First-principles data

When NiZr<sub>4</sub>S<sub>8</sub> (space group C2/m, #12) is calculated with PBEsol+DMFT at 600 K with a fixed double counting, the magnetic-ion share of the DMFT DOS at the gap edge where that share is smaller (0 if gapless or if a wide band sets the gap) is 0.0 %.
When cubic perovskite SrVO<sub>3</sub> (u: 12.0, j: 1.28, double counting: following, kelvin: 1200) is calculated with PBEsol+DMFT at 1200 K with U = 12 eV and J = 1.28 eV, the magnetic-ion share of the DMFT DOS at the gap edge where that share is smaller (0 if gapless or if a wide band sets the gap) is 0.0 %.
When Mg<sub>3</sub>CoO<sub>4</sub> (space group Pm-3m, #221) (double counting: following, kelvin: 600) is calculated with PBEsol+DMFT at 600 K, the magnetic-ion share of the DMFT DOS at the gap edge where that share is smaller (0 if gapless or if a wide band sets the gap) is 82 %.
We ran PBEsol+DMFT at 600 K with a fixed double counting on Co<sub>7</sub>Se<sub>8</sub> (space group P-3m1, #164) (double counting: fixed, kelvin: 600) and found that its magnetic-ion share of the DMFT DOS at the gap edge where that share is smaller (0 if gapless or if a wide band sets the gap) is 0.0 %.